Calculated properties

GFN1-xTB (tight binding) run on Ge7Sn (Cm) finished: volume of the conventional unit cell = 402.9 Å³, number of formula units Z = 2, volume per atom = 25.18 Å³
PET-MAD-S 1.6 (machine-learned potential) run on NaAlH4 (I41/a) finished: volume of the conventional unit cell = 273.0 Å³, number of formula units Z = 4
DFT (r2SCAN) run on BaMg3Ag2 (C2/m, No. 12) finished: volume of the conventional unit cell = 634.8 Å³, number of atoms in the cell = 24
mBEEF run on Mg3TaPd4 (P4/mmm) finished: volume of the conventional unit cell = 123.6 Å³, number of atoms in the cell = 8
r²SCANh run on Ca2DyTaO6 (P21/c, No. 14) finished: volume of the conventional unit cell (Z = 2) = 260.0 Å³, volume per atom = 13.00 Å³
WC run on SnGeSe4 (I-4, No. 82) (remark: doubtful: it relaxed to a cell whose proportions differ from the given one's by over 8%) finished: volume of the conventional unit cell = 339.7 Å³, number of formula units Z = 2
hybrid DFT (HSE06) run on TbTiTaO6 (Pna21) finished: volume of the conventional unit cell (Z = 4) = 421.2 Å³
DFT (r2SCAN) run on CsTl2NbS4 (I-42m, No. 121) finished: volume of the conventional unit cell (16 atoms) = 507.4 Å³, volume per atom = 31.71 Å³
DFT (r2SCAN) run on TbMnC2 (Amm2, No. 38) finished: volume of the conventional unit cell (Z = 2) = 102.7 Å³
r²SCAN+rVV10 run on LiAgF6 (P-31c) finished: volume of the conventional unit cell = 200.8 Å³, number of formula units Z = 2
DFT (PBEsol) run on Na2CaZrO4 (P1, No. 1) finished: volume of the conventional unit cell = 310.1 Å³, number of atoms in the cell = 24
DFT (r2SCAN) run on Ba6Se3TeS2 (C2/m, No. 12) finished: volume of the conventional unit cell (24 atoms) = 881.4 Å³, volume per atom = 36.72 Å³